Compound  Space group  Theory  Result
Hf3Ga4  Cmcm  r2SCAN  DOS(E$_{F}$) (with SOC) 0.44 per eV per atom
Ir1 Pd1 Sb1  P2$_{1}$/m, No. 11  r2SCAN  DOS(E$_{F}$) (with SOC) 0.23 per eV per atom
P1 S2 Te3 Y6  C2/m, No. 12  r2SCAN+rVV10  DOS(E$_{F}$) (with SOC) 0.30 per eV per atom
Ti3Pt4Zn2  C2/m  r2SCAN  DOS(E$_{F}$) (with SOC) 0.71 per eV per atom; binding energy per atom relative to free atoms (SOC included) 4.95 eV atom⁻¹
Ge2 Sn1 Y1  P4/mmm, No. 123  r2SCAN  DOS(E$_{F}$) (with SOC) 0.47 per eV per atom
Co2 Np1 Rb2 S4  C2/m, No. 12  r2SCAN  DOS(E$_{F}$) (with SOC) 0.26 per eV per atom
TiTaCuAu  P4mm  r2SCAN  DOS(E$_{F}$) (with SOC) 0.44 per eV per atom
Ge2 Sb2 Ta1 Zr1  P4mm, No. 99  r2SCAN  DOS(E$_{F}$) (with SOC) 0.24 per eV per atom
Ca1 Cr1 Os1 P2  I-4m2, No. 119  r2SCAN  DOS(E$_{F}$) (with SOC) 0.27 per eV per atom; binding energy per atom relative to free atoms (SOC included) 4.79 eV atom⁻¹
Ir6 Nb1 Ti5  Immm, No. 71  r2SCAN  DOS(E$_{F}$) (with SOC) 0.47 per eV per atom; binding energy per atom relative to free atoms (SOC included) 6.58 eV atom⁻¹
Ag5 Au5 Ga2  C2/m, No. 12  r2SCAN  DOS(E$_{F}$) (with SOC) 0.27 per eV per atom
Al1 Sn1 Sr2 Te5  Cmc2$_{1}$, No. 36  r2SCAN+rVV10  DOS(E$_{F}$) (with SOC) 0.28 per eV per atom
As4 Hf1 Sc1 Y2  P2/m, No. 10  r2SCAN  DOS(E$_{F}$) (with SOC) 0.22 per eV per atom
Cr1 Ir1 Te1  Amm2, No. 38  r2SCAN+rVV10  DOS(E$_{F}$) (with SOC) 0.44 per eV per atom
Al3 Ir2 Y3  Pnma, No. 62  r2SCAN  DOS(E$_{F}$) (with SOC) 0.74 per eV per atom; binding energy per atom relative to free atoms (SOC included) 5.32 eV atom⁻¹
In3 Pt2 Rh1 Y3  P-62m, No. 189  r2SCAN  DOS(E$_{F}$) (with SOC) 0.74 per eV per atom